DFT results

Ge0.107Sn0.893S (space group Pnma), random alloy; hybrid DFT (HSE06); E_c(Γ) − E_VBM: 1.52 eV; energy gap E_g from the VBM to the CB valley at k ≈ (0, 0.38, 0.22): 1.56 eV; energy gap E_g from the VBM to the CB valley at k ≈ (0, 0.48, 0.09): 1.64 eV